DFT results

DFT-r2SCAN gives monoclinic Ba2WO3F4 (space group Cc, no. 9) a modulus of rigidity (G) of 30.1 GPa, a Young's modulus E of 78.4 GPa, a Poisson's coefficient ν of 0.30, a density ρ of 6.15 g/cc, a bulk modulus (K) of 63.8 GPa and a universal anisotropy index A^U of 0.48. DFT-r2SCAN predicts that rhombohedral Sc(H2PO4)3 (space group R3c, no. 161) has a modulus of rigidity (G) of 26.2 GPa, a Young's modulus E of 67.0 GPa, a Poisson's coefficient ν of 0.28, a density ρ of 2.16 g/cc, a bulk modulus (K) of 50.1 GPa and a universal anisotropy index A^U of 0.68. r2SCAN+rVV10 gives monoclinic C5H8N2O3 (space group P2_1, no. 4) an E_f of -0.5 eV per atom. r2SCAN+U gives tetragonal Cs2BaNp2O7 (space group I4/mmm, no. 139) a net spin moment of 0.0 μB per atom. r2SCAN+U gives tetragonal Na2LaCeF8 (space group I-4m2, no. 119) an E_hull of 27 meV atom⁻¹ and a density ρ of 4.44 g/cc. r2SCAN+U, with HSE06's ε∞ predicts that GaMoO3 (space group C2/c) has an ω_max(Γ) with LO–TO splitting of 806 cm-1. DFT-PBEsol gives orthorhombic CdSnGeO4 (space group Pmc2_1, no. 26) an aggregate shear-wave velocity V_S of 2.436 km s⁻¹ and a θ_D from elastic constants of 345.0 K. r2SCAN+U predicts that CoFe3Sb2(PO4)6 (space group R3) has an E_f of -2.1 eV per atom. r2SCAN+rVV10 predicts that trigonal Rb3Sr2CaCl9 (space group P-3m1, no. 164) has an average atomic basin volume of rubidium from Bader analysis of 34.0 Å^3, an average atomic basin volume of strontium from Bader analysis of 17.5 Å^3, an average atomic basin volume of calcium from Bader analysis of 12.5 Å^3 and an average atomic basin volume of chlorine from Bader analysis of 38.5 Å^3. r2SCAN+rVV10 gives LiAlP2Se6 (space group C2) a V/N of 23 Å3/atom. DFT-r2SCAN gives Ta2C (space group Pnma) a density of states within about 0.4 eV of the Fermi energy of 0.223 states/eV per atom. DFT-PBEsol gives ZrTa2NbSi2 (space group Cm) a min. optical phonon freq. at Γ (imag. as negative) of 108.9 cm-1, a total EPC strength λ of 0.436 and an average distance an electron travels between collisions at 300 K of 4.512 nm.